Formula; Space group; Theory; Result
Na2TaNbO6; R3; GGA-PBEsol; "cell volume V (hexagonal axes) 385.6 Å³; number of formula units Z 3; volume per atom 12.85 Å³"
hexagonal MnZn3; P6_3/mmc; r²SCAN; "cell volume V 111.2 Å³; number of formula units Z 2"